First-principles data

formula  symmetry  method  net moment [μB per atom]
KBiO2  R-3m  DFT (r2SCAN)  0.0